Computed values

HSEsol run on orthorhombic palladium diselenide finished: formation energy = -0.4 eV/atom